DFT results

CaY2AlO in P4/mmm, #123 by SCAN+rVV10 → volume of the conventional unit cell (Z = 1) 105.6 Å³
Ba5Ca in P-62m, #189 by r²SCAN → cell volume V (Z = 1) 368.1 Å³, volume per atom 61.35 Å³
CsRbFeI4 in P-1, #2 by r2SCAN+U+rVV10 → cell volume (Z = 2) 616.0 Å³
HfZrCo2Zn in Imm2 by PBEsol (remark: doubtful: it relaxed to a cell whose proportions differ from the given one's by over 8%) → volume of the unit cell (Z = 2) 150.7 Å³